First-principles data

formula  space group  functional  unit cell volume [Å³]  number of atoms in the cell
Ba3Ga3Si2SbO14  No. 150  MACE-MPA-0+D3(BJ) (machine-learned potential)  331.1  23